First-principles data

r²SCAN run on AgAuPd6 (space group P4/mmm, #123) finished: GH = 50.62 GPa, modulus of elasticity (Hill average) = 138.1 GPa, elastic modulus C11 = 209.3 GPa, elastic modulus C12 = 149.8 GPa, elastic modulus C13 = 150.2 GPa, elastic modulus C33 = 208.8 GPa
optB86b-vdW run on L12 Pt3Mn (space group Pm-3m, #221) finished: DOS within ~0.4 eV of EF = 0.812 states/eV per atom, spin polarization around the Fermi energy = 34.83 %, highest spin moment of any atom = 3.667 Bohr magnetons; vs experimental value: ordered moment 3.72 μB (for Mn, Mn site, incompletely ordered alloy, polarized neutron diffraction)
r2SCAN+rVV10 run on SnLa2As (space group Cmcm, #63) finished: 5d orbital population per La atom (occupied states) = 2.1, 4f orbital population per La atom (occupied states) = 0.1, lanthanum 4f band centre (filled states only, Fermi level at zero) = -1.77 eV, 5s orbital population per Sn atom (occupied states) = 1.3, tin 5s band centre (filled states only, Fermi level at zero) = -7.28 eV, 5p orbital population per Sn atom (occupied states) = 2.7
HSE run on AgHF2 (space group P63/mmc, #194), ε_biax = +2.4% in the (0001) plane finished: cell length a = 3.908 Å, unit-cell edge length c = 9.063 Å, calculated density = 4.068 g/cm^3, mean nearest-neighbour distance = 1.480 Å, shortest F–neighbor distance in the first coordination shell = 1.131 Å, maximum distance from F to its first-shell neighbors = 1.131 Å
r²SCAN run on NpIn3Na4S8 (space group R-3m, #166) finished: formation enthalpy = -1.28 eV/atom
HSE06 with r2SCAN's spin-orbit shift run on monolayer PtSeS stacked on monolayer PtS2 finished: computed band gap Eg of PtS2 = 2.621 eV, computed band gap Eg of PtSeS = 2.111 eV
r²SCAN run on Nb4InC2Bi (space group P-6m2, #187) finished: density of states at the Fermi level with spin-orbit coupling = 0.42 per eV per atom
r²SCAN run on MoTiGe2Si2 (space group Amm2, #38), uniaxial strain ∥ [001]: -2% finished: lowest optical phonon frequency at Γ (imaginary shown as negative) = 137.0 1/cm
RS-DDH run on ZrMo2O8 (space group C2/m), +1.6% uniaxial strain along [001] finished: computed Eg^dir = 4.995 eV
GGA-PBEsol run on Ru2NiSi2 (space group P3m1) finished: formation enthalpy = 0.00 eV/atom
GGA-PBEsol run on Zr5O2 (space group C2/c, #15) finished: surface energy of the most stable facet and termination = 1.93 J m-2
r2SCAN+U run on FeAs2O6 (space group C2/m, #12), 300 K finished: median mean free path of heat carriers = 41 nm, median velocity of the phonons responsible for heat conduction = 3.8 km s⁻¹, median heat-carrier lifetime = 11 ps